Calculated properties

| formula | space group | theory | result |
|---|---|---|---|
| MnRu3Si8 | No. 123 | r2SCAN | modulus of rigidity (G) 121 GPa; tensile modulus 300 GPa |
| HoInTe2 | No. 166 | r²SCAN+rVV10 | onset of interband transitions 1.68 eV; solar absorptance α_s (opaque) 64 %; luminous transmittance T_lum for a 10 nm thin film 44 %; width of the energy range where the principal components of Re ε differ in sign 0.00 eV; average interband contribution to Im(ε) in the 800–2500 nm range 0.04 |